Simulation summary

crystal  space group  system  expt.  theory  remark  result
Sr3Cu2Al7  R-3m, No. 166  -  -  DFT-r2SCAN  -  energy above the convex hull 26 meV per atom; crystal binding energy relative to isolated atoms 3.49 eV per atom; N(EF) 0.39 per eV per atom; bare linear specific-heat coefficient γb 11.0 mJ/(mol K²); mass density 3.86 g/cc
TiPd4Al5  P4/mmm  -  -  DFT-r2SCAN  -  phonon entropy at 50 K 28 J/(mol K); phonon entropy at 100 K 95 J/(mol K); phonon entropy at 200 K 216 J/(mol K); phonon entropy at 298 K 304 J/(mol K); phonon entropy at 600 K 470 J/(mol K); phonon entropy at 1000 K 596 J/(mol K)
Ti3TaN4  Pm-3m  -  -  DFT-r2SCAN  -  energy above the convex hull 64 meV per atom; crystal binding energy relative to isolated atoms 6.88 eV per atom; N(EF) 0.42 per eV per atom; bare linear specific-heat coefficient γb 8.00 mJ/(mol K²); mass density 8.06 g/cc; E_form (SOC) -1.730 eV per atom
Bi2ZnZrO6  Cc, No. 9  -  -  PET-MAD, harmonic, at constant volume, on a structure that the potential relaxed and DFT didn't  -  harmonic heat capacity at 298 K by a learned potential 206 J/(mol K)
Sc5Zn4In  P4/mmm, No. 123  -  -  DFT-r2SCAN  -  energy above the convex hull 0.0 meV per atom; crystal binding energy relative to isolated atoms 3.28 eV per atom; N(EF) 0.63 per eV per atom; bare linear specific-heat coefficient γb 14.9 mJ/(mol K²); mass density 5.19 g/cc
copper germanium telluride (Cu2GeTe3)  Imm2, No. 44  -  Cu2GeTe3 (phase not stated): standard entropy = 236 J/(mol K) (298 K, EMF)  DFT-PBEsol  -  lowest ω_opt(Γ) (< 0 if imaginary) 48.52 cm^-1; mean linear thermal expansivity at 300 K 8.613 ppm/°C; Gruneisen gamma at 300 K 0.981; isobaric heat capacity Cp at T = 300 K 145.92 J/(mol K); entropy at 298.15 K 247.86 J/(mol K)
Nb2Co3Pt4  C2/m, No. 12  -  -  DFT-r2SCAN  -  energy above the convex hull 69 meV per atom; crystal binding energy relative to isolated atoms 5.97 eV per atom; N(EF) 0.45 per eV per atom; bare linear specific-heat coefficient γb 9.54 mJ/(mol K²); mass density 14.63 g/cc; E_form (SOC) -0.438 eV per atom
glassy Sn-Zn-In-O (cation ratio Sn:Zn:In = 53:30:17)  -  -  -  r2SCAN+rVV10  a learned potential made the glass  vibrational contribution to the entropy at 300 K 2.54 k_B per atom; zero-point energy per atom 64.7 meV per atom
Co2Ni7  P-31m, No. 162  -  -  PBEsol+DMFT  -  Sommerfeld parameter γ 185.67 mJ/(mol K²)
CaNi2F6  P-31m  -  -  r2SCAN+U  -  molar heat capacity at constant volume at 50 K 29.7 J/(mol K); molar heat capacity at constant volume at 100 K 85.5 J/(mol K); molar heat capacity at constant volume at 200 K 160.2 J/(mol K); molar heat capacity at constant volume at 298 K 190.8 J/(mol K); molar heat capacity at constant volume at 600 K 215.1 J/(mol K); molar heat capacity at constant volume at 1000 K 221.4 J/(mol K)
MgRu2P2  I4/mmm, No. 139  -  -  DFT-r2SCAN  -  energy above the convex hull 0.0 meV per atom; crystal binding energy relative to isolated atoms 4.94 eV per atom; N(EF) 0.38 per eV per atom; bare linear specific-heat coefficient γb 4.55 mJ/(mol K²); mass density 6.48 g/cc
CsCl-type cobalt monosilicide (CoSi)  -  (001) biaxial strain, ε = -3%  unstrained CoSi (P213): Sommerfeld coefficient = 1.3 mJ/(mol K²)  PBEsol+DMFT  doubtful: differences from other cells or methods may come from unequal k-meshes, smearings or other settings  Sommerfeld parameter γ 9.686 mJ/(mol K²)
Hf2Mo  P4/mmm, No. 123  -  -  PBEsol+DMFT  -  Sommerfeld parameter γ 11.124 mJ/(mol K²)
VRhCo4  F-43m  -  -  PBEsol+DMFT  -  Sommerfeld parameter γ 78.66 mJ/(mol K²)
Sc2Cr4Ge5  Ibam, No. 72  -  -  DFT-r2SCAN  -  crystal binding energy relative to isolated atoms 4.13 eV per atom; N(EF) 0.43 per eV per atom; bare linear specific-heat coefficient γb 11.1 mJ/(mol K²); mass density 6.29 g/cc
NaAgAl2F8  Amm2, No. 38  -  -  r2SCAN, harmonic, at constant volume  -  r²SCAN-calculated harmonic lattice heat capacity Cv at 298 K 241 J/(mol K)